When MgZn3Te4 (P-4m2) is calculated with DFT-LDA, the unit-cell volume is 224.2 Å³, the number of formula units Z is 1 and the volume per atom is 28.02 Å³. When Ti6NbAl3 (P21/m) is calculated with r²SCAN, the unit-cell volume is 334.4 Å³, the number of atoms in the cell is 20 and the volume per atom is 16.72 Å³. We ran MACE-MPA-0 (machine-learned potential) on Pb2RuNbO6 (P4/mbm) and found that its unit-cell volume (20 atoms) is 270.7 Å³. When indium antimony telluride (Immm) is calculated with GGA-PBEsol, the unit-cell volume (12 atoms) is 341.6 Å³. When ZrTi2MoZn2 (Cmmm) is calculated with GGA-PBEsol, the unit-cell volume (Z = 2) is 193.6 Å³. When CaMn2Sb2 (I41md) is calculated with HSE, the unit-cell volume is 544.2 Å³ and the number of atoms in the cell is 20. When Cs15NaTa8I48 (Cm) is calculated with r2SCAN+rVV10, the unit-cell volume is 6038 Å³ and the number of formula units Z is 2. When V8AlGa3 (Immm) is calculated with r²SCAN, the unit-cell volume is 331.1 Å³, the number of formula units Z is 2 and the volume per atom is 13.80 Å³. When MgVO2 (I41/amd) is calculated with r2SCAN+U, the unit-cell volume is 155.5 Å³ and the number of atoms in the cell is 16. When Cs2KRhF6 (Fm-3m) is calculated with DFT-LDA, the unit-cell volume (40 atoms) is 682.2 Å³ and the volume per atom is 17.05 Å³. When In7Ga6SbP14 (R3) is calculated with r2SCANh, the unit-cell volume (hexagonal axes, 84 atoms) is 1964 Å³. When LaGe2TaO8 (I-4m2) is calculated with MACE-MPA-0+D3(BJ) (machine-learned potential), the unit-cell volume (24 atoms) is 307.0 Å³. When In3WN5 (I-42d) is calculated with r²SCAN, the unit-cell volume (72 atoms) is 1163 Å³. We ran PET-MAD-S 1.6 (machine-learned potential) on Ru3As7P5 (P1) and found that its unit-cell volume is 266.5 Å³ and its number of atoms in the cell is 15. When TaNbS4 (P-6m2) is calculated with r2SCAN+rVV10, the unit-cell volume is 116.8 Å³ and the number of formula units Z is 1. When niobium hemicarbide (P-3m1) is calculated with GGA-PBE, the unit-cell volume is 42.45 Å³ and the number of atoms in the cell is 3. When CoBe3O (P-4m2) is calculated with r²SCAN, the unit-cell volume is 620.8 Å³ and the number of atoms in the cell is 80. When Rb2P5N (Fmmm) is calculated with GGA-PBEsol, the unit-cell volume (32 atoms) is 971.1 Å³. We ran r²SCAN on HfPd8 (I4/mmm) and found that its unit-cell volume is 275.9 Å³ and its number of atoms in the cell is 18. We ran r²SCAN on BaAuAs (I41md) and found that its unit-cell volume (12 atoms) is 329.4 Å³. When BaSr2AlO (P4/mmm) is calculated with r2SCAN+rVV10, the unit-cell volume is 144.1 Å³ and the number of formula units Z is 1. When La2AgCd3 (P-6m2) is calculated with HSE, the unit-cell volume (6 atoms) is 158.1 Å³ and the volume per atom is 26.35 Å³. We ran DFT-LDA on RbNaO (F-43m) and found that its unit-cell volume is 230.0 Å³ and its number of atoms in the cell is 12. When iron thiogallate (P-42m) is calculated with MACE-MPA-0 (machine-learned potential) (remark: not the ground state), the unit-cell volume is 150.3 Å³ and the number of atoms in the cell is 7.